Pd2BaSe4 (space group P2_1/m, No. 11) by r²SCAN+rVV10 shifted to the HSE06 gap -> calculated absorption edge offset above E_g 0.32 eV, direct optical absorption onset E_onset at 10 μm⁻¹ 1.94 eV, coefficient of direct absorption for 589 nm light 22 per μm, ideal PCE at 0.5 μm absorber thickness (direct transitions only) 23.8 %
Hg2AsCl2 (space group C2/m, No. 12) by r²SCAN+rVV10 shifted to the HSE06 gap -> calculated absorption edge offset above E_g 0.62 eV, direct optical absorption onset E_onset at 10 μm⁻¹ 3.18 eV, coefficient of direct absorption for 589 nm light 0.00 per μm, ideal PCE at 0.5 μm absorber thickness (direct transitions only) 5.3 %
distorted antiperovskite Ca3AsN by r²SCAN shifted to the HSE06 gap -> calculated absorption edge offset above E_g 0.09 eV, direct optical absorption onset E_onset at 10 μm⁻¹ 2.85 eV, coefficient of direct absorption for 589 nm light 3.0 per μm, ideal PCE at 0.5 μm absorber thickness (direct transitions only) 25.1 %
BaZnSn2S6 (space group C2/c) by r²SCAN+rVV10 shifted to the HSE06 gap -> calculated absorption edge offset above E_g 0.25 eV, direct optical absorption onset E_onset at 10 μm⁻¹ 3.00 eV, coefficient of direct absorption for 589 nm light 0.00 per μm, ideal PCE at 0.5 μm absorber thickness (direct transitions only) 12.2 %
orthorhombic distrontium germanide (space group Pnma, No. 62) by r²SCAN shifted to the HSE06 gap -> calculated absorption edge offset above E_g 0.03 eV, direct optical absorption onset E_onset at 10 μm⁻¹ 1.61 eV, coefficient of direct absorption for 589 nm light 53 per μm, ideal PCE at 0.5 μm absorber thickness (direct transitions only) 25.1 %
PbAt2 (space group R-3m, No. 166) by r²SCAN shifted to the HSE06 gap+SOC -> calculated absorption edge offset above E_g 0.10 eV, direct optical absorption onset E_onset at 10 μm⁻¹ 1.65 eV, coefficient of direct absorption for 589 nm light 18 per μm, ideal PCE at 0.5 μm absorber thickness (direct transitions only) 25.5 %
Sr2AsN2 (space group C2/m, No. 12) by r²SCAN shifted to the HSE06 gap -> calculated absorption edge offset above E_g 0.28 eV, direct optical absorption onset E_onset at 10 μm⁻¹ 1.12 eV, coefficient of direct absorption for 589 nm light 43 per μm, ideal PCE at 0.5 μm absorber thickness (direct transitions only) 21.7 %
Sr6SbP3 (space group P21/m) by r²SCAN+rVV10 shifted to the HSE06 gap -> calculated absorption edge offset above E_g 0.14 eV, direct optical absorption onset E_onset at 10 μm⁻¹ 2.25 eV, coefficient of direct absorption for 589 nm light 7.5 per μm, ideal PCE at 0.5 μm absorber thickness (direct transitions only) 27.9 %
BiTl5S4 (space group C2/m, No. 12) by r²SCAN shifted to the HSE06 gap+SOC -> calculated absorption edge offset above E_g 0.29 eV, direct optical absorption onset E_onset at 10 μm⁻¹ 1.71 eV, coefficient of direct absorption for 589 nm light 25 per μm, ideal PCE at 0.5 μm absorber thickness (direct transitions only) 18.5 %
NdPrCl3 (space group C2/m, No. 12) by r²SCAN+rVV10 shifted to the HSE06 gap (remark: 4f levels left out) -> calculated absorption edge offset above E_g 0.07 eV, direct optical absorption onset E_onset at 10 μm⁻¹ 1.39 eV, coefficient of direct absorption for 589 nm light 22 per μm, ideal PCE at 0.5 μm absorber thickness (direct transitions only) 29.7 %
PbS2 (space group Pnnm) by r²SCAN shifted to the HSE06 gap+SOC -> calculated absorption edge offset above E_g 0.28 eV, direct optical absorption onset E_onset at 10 μm⁻¹ 1.46 eV, coefficient of direct absorption for 589 nm light 18 per μm, ideal PCE at 0.5 μm absorber thickness (direct transitions only) 22.7 %
Ag3CaCl6 (space group P-1, No. 2) by r²SCAN+rVV10 shifted to the HSE06 gap -> calculated absorption edge offset above E_g 0.09 eV, direct optical absorption onset E_onset at 10 μm⁻¹ 0.82 eV, coefficient of direct absorption for 589 nm light 9.6 per μm, ideal PCE at 0.5 μm absorber thickness (direct transitions only) 21.4 %